Simulation summary

compound & symmetry & system & functional & remark & result \\
\hline
Tb$_{2}$SnS$_{5}$ & Pbam, no. 55 & - & r2SCAN + spin-orbit coupling & The undoped crystal's own electrons and holes change the coefficient by 10 μV/K or more up to 10¹⁹ per cm³ at 600 K and up to 10²⁰ at 900 K, and the second set's often at heavier doping and lower temperature too. Those values, of which some even have their sign reversed, hang on the gap, and on giving electrons and holes the same relaxation time. r2SCAN usually makes a gap too narrow. In the DFT code and without spin-orbit coupling, HSE06 gives these bands a gap of 0.93 eV & intrinsic S at 300 K -456 μV/K; intrinsic S at 600 K -297 μV/K; intrinsic S at 900 K -244 μV/K \\
C$_{14}$H$_{18}$Br$_{2}$N$_{2}$O$_{2}$ & P2$_{1}$/c, no. 14 & - & r2SCAN+rVV10 & - & effective mass of electrons 1.80 mₑ \\
NbRu$_{3}$P$_{2}$ & Pmc2$_{1}$, no. 26 & - & r²SCAN & - & ε$_{1}$ at 633 nm 12; ε″(633 nm) 32 \\
Fe$_{2}$Co$_{3}$ & R$\bar{3}$m, no. 166 & - & r²SCAN & - & volume 11 Å³/atom \\
SbPS$_{4}$ (antimony thiophosphate) & P$\bar{1}$, no. 2 & cobalt-for-antimony substitution, site 2i at 0.41 0.48 0.84 & r2SCAN+rVV10 with HSE06 band edges & further charges may be stable & (−/0) acceptor level above the valence band 1.18 eV; (−/0) acceptor level below the conduction band 1.56 eV \\
NbV$_{2}$B$_{6}$ & P6/mmm, no. 191 & - & r²SCAN & - & volume 8 Å³/atom \\
ZrPt3S3Se5 & Pm & - & rev-vdW-DF2 & - & ΔH$_{f}$ -0.7 eV per atom \\
SrGe2 & P-3m1 & holes & r2SCAN + spin-orbit coupling & The undoped crystal's own electrons and holes change the coefficient by 10 μV/K or more up to 10²⁰ per cm³ at 300 K, up to 10²⁰ at 600 K and up to 10²⁰ at 900 K, and the second set's often at heavier doping and lower temperature too. Those values, of which some even have their sign reversed, hang on the overlap, and on giving electrons and holes the same relaxation time. r2SCAN can close a real gap. HSE06 gives these bands no gap & maximum PF/τ at 300 K 1.0 ×10¹⁰ W/(m K² s); maximum PF/τ at 600 K 3.3 ×10¹⁰ W/(m K² s); maximum PF/τ at 900 K 7.4 ×10¹⁰ W/(m K² s) \\
Cs$_{2}$SeN$_{2}$ & R$\bar{3}$m, no. 166 & - & LDA & - & softest optical mode frequency at q = 0 (negative if unstable) 65.53 cm^-1 \\
Ba$_{2}$Cu$_{6}$GaAl & R$\bar{3}$m, no. 166 & - & r²SCAN & - & mean atoms-in-molecules (AIM) basin volume for Ba 27.3 Å^3; mean atoms-in-molecules (AIM) basin volume for Cu 19.2 Å^3; mean atoms-in-molecules (AIM) basin volume for Ga 21.6 Å^3; mean atoms-in-molecules (AIM) basin volume for Al 10.3 Å^3 \\
InBiSe$_{2}$ & R3m, no. 160 & - & r2SCAN+SOC & - & calculated E$_{g}$^dir 0.152 eV \\
Ni$_{2}$N (dinickel nitride) & P4/mmm, no. 123 & - & r²SCAN & - & calculated VBM–CBM gap 0.0 eV \\
CuTeBiSe & R3m, no. 160 & - & r²SCAN & - & volume 31 Å³/atom \\
YAg & P6$_{3}$/mmc, no. 194 & - & LDA & - & softest optical mode frequency at q = 0 (negative if unstable) 100.4 cm^-1 \\
Zn3Mn2Ta4O16 & P1 & - & r2SCAN+U & - & nearest-neighbour bond length d(Ta–O) 1.87 Å; nearest-neighbour bond length d(Zn–O) 1.88 Å; nearest-neighbour bond length d(Mn–O) 1.91 Å \\
ordered W$_{0.875}$Mo$_{0.125}$S$_{2}$ & P$\bar{6}$m2, no. 187 & - & HSE06+D3 & - & magnetization M 0.0 μB/atom \\
CaMg$_{2}$Ga$_{6}$ & Immm, no. 71 & - & r²SCAN & - & PDOS(E$_{F}$) of calcium 3d orbitals per eV per atom of Ca 0.19; PDOS(E$_{F}$) of gallium 4s orbitals per eV per atom of Ga 0.025; PDOS(E$_{F}$) of gallium 4p orbitals per eV per atom of Ga 0.30 \\
V$_{3}$C & Cmcm, no. 63 & - & r²SCAN & - & intrinsic resistivity at 300 K 20 μΩ-cm \\
Zn$_{4}$B$_{6}$O$_{12}$Te & I$\bar{4}$3m, no. 217 & holes & HSE06 + spin-orbit coupling & The holes are so heavy that they may hop rather than move in bands, which the calculation assumes & maximum PF/τ at 300 K 17 ×10¹⁰ W/(m K² s); maximum PF/τ at 600 K 16 ×10¹⁰ W/(m K² s); maximum PF/τ at 900 K 13 ×10¹⁰ W/(m K² s) \\
SnOF2 & Immm & - & HSE06 & - & calculated VBM–CBM gap 4.3 eV \\
AcZnGeI & R-3m & - & HSE06 & - & calculated VBM–CBM gap 0.9 eV \\
MgAuO$_{2}$ & Cmmm, no. 65 & at 600 K & r²SCAN & - & third- to second-order force ratio F$_{3}$/F$_{2}$ in percent at classical thermal displacements 22; four-phonon scattering as a percentage of all scattering of heat-carrying phonons 14; percent of lattice heat conduction due to interband phonon tunneling 6 \\
KLi$_{2}$SnF$_{8}$ & P$\bar{1}$, no. 2 & - & r²SCAN & - & electron effective mass along a direction 21° from [100] 3.4 mₑ; conduction-band effective mass 21° off the ac-plane normal 13 mₑ \\
La$_{2}$CuAu & Pmc2$_{1}$, no. 26 & - & r²SCAN & - & nearest-neighbour bond length d(Cu–Au) 2.84 Å; nearest-neighbour bond length d(La–Cu) 3.07 Å; nearest-neighbour bond length d(La–Au) 3.09 Å \\